Ca2PdH4 (calcium palladium hydride) (#139); r2SCAN+rVV10; unit-cell volume: 171.4 Å³; number of atoms in the cell: 14
Dy2Cu(SO4)2(TeO3)2 (P-1); r2SCAN meta-GGA; unit cell volume: 279.1 Å³; number of formula units Z: 1
Al2Te2Se (Cc); r2SCAN+rVV10; volume of the unit cell (Z = 4): 598.4 Å³
B2 SmRh; PET-OMat-S (machine-learned potential); unit cell volume (Z = 1): 42.91 Å³